formula  symmetry  system  functional  theoretical band gap [eV]  observed
FeO2Pd  No. 166  using the PdCoO2 cell parameters  DFT (r2SCAN)  0.00  -
Li3BrCl2  Fdd2  -  hybrid DFT (HSE06)  6.63  -
CHf3Si  No. 63  (001)-plane biaxial strain: -1.6%  DFT (PBEsol)  0.00  -
Cs2KIrO6  Fm-3m  -  PBEsol0  2.20  -
As2BaPd3  No. 12  -  DFT (r2SCAN)  0.00  -
Cs2F6MgSr  No. 123  -  hybrid DFT (HSE06)  8.60  -
Br5Cs2ITi  No. 107  (110)-plane biaxial strain: -0.5%  DFT (PBEsol)  1.05  -
Ag2CoCu  No. 160  -  hybrid DFT (HSE06)  0.00  -
SrZnSnSe4  Ama2  -  hybrid DFT (HSE06)  2.69  SrZnSnSe4 (orthorhombic): band gap 2.14 eV
Cs2H6Si  No. 225  -1% axial strain in the [001] direction  DFT (r2SCAN)  2.82  -
PbBiO(AsO4)  C2/m  -  GW (G0W0@r²SCAN)  4.33  -
Ni15Sn4Zn  No. 123  -  DFT (r2SCAN)  0.00  -
La2NiOsO6  R-3  -  r²SCAN+U  0.56  -
BaGaZn (11-20)  No. 194  slab thickness = 8.7 Å  rev-vdW-DF2  0.00  -
C4H7I2NS2  Cc  at 10 GPa  HSE06+D3(BJ)  3.10  -
CuCoS4  P21/c  -  DFT (r2SCAN)  0.00  -